* PtAlTaO6 (space group P42nm, No. 102), conduction electrons: HSE06 with spin–orbit coupling peak relaxation-time-normalized power factor at 300 K with S at least 100 μV K⁻¹ in absolute value 3.2 ×10¹⁰ W/(m K² s)
* Ca2La3Pt2 (space group C2/m, No. 12): DFT-r2SCAN 400–700 nm absorption cross section per volume of a sphere in water in the small-particle limit 32 μm²/μm³, 700–1350 nm absorption cross section per volume of a sphere in water in the small-particle limit 5.6 μm²/μm³
* CsTi24N27 (space group P-31m, No. 162): DFT-r2SCAN mass density 4.79 g/cm3, E_compound − E_competing phases 35 meV atom⁻¹, E_coh 6.46 eV per atom, N(EF) 0.25 per eV per atom
* Ti4NbC4 (space group I4/m, No. 87): DFT-r2SCAN C16 16.0 GPa
* BaPdTeO6 (space group P312): DFT-r2SCAN frequency of the most intense Raman mode 584 cm-1, percent of the area under the Raman spectrum due to the strongest band 42, differential Raman cross section per unit volume of the strongest line 990 ×10⁻⁹ per cm per sr, Raman scattering efficiency dS/dΩ summed over all modes 2400 ×10⁻⁹ per cm per sr, average high-frequency dielectric constant ε∞ 4.42
* AlN, Ca–Li complex (Ca(Al)–Li(Al)): DFT-HSE06 (remark: the host may rearrange around Ca_Al–Li_Al(+1)) (+1/0) CTL above the VBM 0.60 eV, (+1/0) CTL below the CBM 5.00 eV
* RaSeCl (space group Immm, No. 71): r²SCAN+rVV10 shifted to the HSE06 gap long-wavelength index of refraction 1.94, high-frequency relative permittivity 3.76, refractive index at 589 nm 2.00, long-wavelength Δn 0.198, double refraction for 589 nm light 0.243, direct absorption onset at α = 1 μm⁻¹ 4.41 eV
* In2GaP2Sb (space group Imm2, No. 44): r²SCAN+D3(BJ) hole conductivity effective mass (directional harmonic mean) 0.131 m_e
* NbSb (space group P213, No. 198): DFT-r2SCAN size of the Sb NMR quadrupolar coupling CQ 114 MHz, highest ν_NQR(Sb) 34.3 MHz
* SrAs2O6(11-22) slab (space group P-31m, No. 162): r²SCAN+rVV10 specific surface energy 0.95 J/m²
* Ba4Sr2Au (space group C2/m, No. 12): DFT-r2SCAN logarithmic volume derivative of the magnetic moment -0.51, hydrostatic bulk modulus 10.2 GPa
* La4RuSeS2 (space group P2/m): r²SCAN+rVV10 ε1 at 633 nm 7.1, optical dielectric constant (imaginary part, 633 nm) 8.1
* Lu2Ge2O7 (space group P-1, No. 2), Lu vacancy (V(Lu)), site 2i at 0.23 0.45 0.24, in the growth that favours it most: r²SCAN with HSE06 band edges (remark: further charges may be stable) formation energy in the -3 charge state with the Fermi level at the valence band maximum 10.50 eV
* BaMgCu2V2O8 (space group P-3, No. 147): DFT-PBEsol Debye temperature (elastic) 425.6 K
* TlCuZrF7 (space group Cmcm, No. 63): r²SCAN+U zirconium 4d occupation number per atom 1.5, occupied Zr 4d band center relative to the valence band maximum -3.86 eV, fluorine 2p occupation number per atom 5.6, occupied F 2p band center relative to the valence band maximum -2.85 eV
* LaPd6As4 (space group P-6m2, No. 187): DFT-r2SCAN C11 174 GPa, C12 129 GPa, C13 103 GPa, C33 181 GPa, C44 28.5 GPa
* lawsonite (CaAl2Si2O7(OH)2·H2O) (space group Cmcm, No. 63): LAK formation enthalpy -2.57 eV per atom [experimental value: formation enthalpy -4879.1 kJ/mol for CaAl2Si2O7(OH)2(H2O) (lawsonite, single crystal)]
* spurrite (Ca5Si2O8(CO3)), (010) surface, outermost layer a half layer of Ca4O2, subsurface CaO2, CaO4, O2C, SiO, Ca2Si2O2, SiO, O2C, CaO4, CaO2, Ca4O2 and CaO2, from the bulk band edges: DFT-r2SCAN surface electron affinity -0.26 eV
* single-layer h-BN contacted by AuAl2(111): r²SCAN+rVV10 work of adhesion W_adh for rigid separation 0.337 J/m², vertical distance between the monolayer and the surface 3.19 Å, work function Φ of the contact 4.343 eV, change in E_vac after adding the 2D layer -0.882 eV
* cubic ZnGa2O4(110)/cubic Cu3NbSe4(110) interface: r²SCAN+rVV10 ideal work of separation 1.16 J/m², shortest film–substrate distance 1.99 Å, interfacial dipole energy 0.47 eV
* CsIn2ZrCl8 (space group P-1, No. 2): r²SCAN+rVV10 density of states at the Fermi level 0.25 per eV per atom
* ScCu5S (space group P4/mmm, No. 123): DFT-r2SCAN density of states within about 0.2 eV of the Fermi energy 0.487 states/eV per atom
* Ba4GeP4 (space group P42/nmc): r²SCAN+rVV10 shifted to the HSE06 gap calculated onset–gap separation (E_onset − E_gap) 0.44 eV, direct absorption onset at α = 10 μm⁻¹ 1.88 eV, 589 nm absorption coefficient due to k-conserving transitions 13 per μm, ideal solar cell efficiency for a 0.5 μm thick absorber with direct absorption only 20.9 %
* ScInO3 (space group R-3): GW (G0W0 from r²SCAN) calculated bandgap 5.27 eV
* SrAl2SiO3N2 (space group P212121, No. 19): DFT-r2SCAN (remark: without LO-TO splitting) maximum zone-center phonon frequency (no LO-TO splitting) 1007 cm-1
* BiSe2 (space group C2/m, No. 12): r²SCAN with spin–orbit coupling (remark: The undoped crystal's own electrons and holes change the coefficient by 10 μV/K or more up to 10¹⁸ per cm³ at 600 K and up to 10¹⁹ at 900 K, and the second set's often at heavier doping and lower temperature too. Those values hang on the gap, and on giving electrons and holes the same relaxation time. r2SCAN usually makes a gap too narrow. HSE06 gives these bands a gap of 0.99 eV) conductivity-to-relaxation-time ratio (undoped, most conductive direction, 600 K) 0.0097 ×10¹⁸ per Ω m s, conductivity-to-relaxation-time ratio (undoped, most conductive direction, 900 K) 0.20 ×10¹⁸ per Ω m s, second-largest eigenvalue of the σ/τ tensor at zero doping and 600 K 0.0049 ×10¹⁸ per Ω m s, second-largest eigenvalue of the σ/τ tensor at zero doping and 900 K 0.098 ×10¹⁸ per Ω m s, undoped σ/τ along the least conducting axis at 600 K 0.0038 ×10¹⁸ per Ω m s, undoped σ/τ along the least conducting axis at 900 K 0.077 ×10¹⁸ per Ω m s
* K2PmDyS4 (space group P2/m, No. 10): r²SCAN+rVV10 (remark: 4f levels left out) energy above the hull (EAH) 4 meV atom⁻¹, mass density 4.07 g/cm3
* Ba3Lu2O7 (space group I4/mmm, No. 139): DFT-r2SCAN (remark: the magnetic order is undecided) magnetization M 0.17 Bohr magnetons per atom
* beta-Si3N4 (space group P63/m, No. 176), C–Ti complex (C(N)–Ti(Si)): DFT-HSE06 (+1/0) CTL above the VBM 1.25 eV, (+1/0) CTL below the CBM 4.53 eV, (0/-1) CTL above the VBM 1.62 eV, (0/-1) CTL below the CBM 4.16 eV, (-1/-2) CTL above the VBM 4.83 eV, (-1/-2) CTL below the CBM 0.95 eV
* Be2SiO4 (space group I-42d, No. 122), temperature: 300: Boltzmann equation in the hybrid HSE06 average lattice thermal conductivity at 300 K from the Boltzmann transport equation (HSE06) 84.31 W/(m K), LTC in the most thermally resistive direction at 300 K from the phonon Boltzmann equation at the HSE06 level 83.23 W/(m K), HSE06 Boltzmann-transport lattice thermal conductivity anisotropy (highest/lowest direction) at 300 K 1.02, avg. phonon linewidth/frequency (300 K, BTE, HSE06) 0.32 %, relative weight of the Wigner coherence term in κ_lat at 300 K (BTE with the HSE06 hybrid functional) 0.72 %
* Sc2AgIn (space group P4/mmm, No. 123): DFT-r2SCAN CIELAB lightness L* 73, a* (CIELAB colour) 1, b* (CIELAB color) 5, CIELAB chroma C* 5
* ScN (space group P-6m2): DFT-PBEsol (remark: doubtful: the cell is unstable against strain in DFT) elastic constant C11 382.6 GPa, elastic constant C12 137.5 GPa, elastic constant C13 13.30 GPa, elastic constant C33 620.4 GPa, elastic constant C44 -22.16 GPa